r²SCAN run on Mo5V [C2/m] finished: V-site bond length averaged over the 8 nearest neighbours = 2.696 Å